At the r2SCAN+rVV10 level, Fr₂CrS₂ in Ibam shows a distance to the next valence band of its spin of 0.13 eV.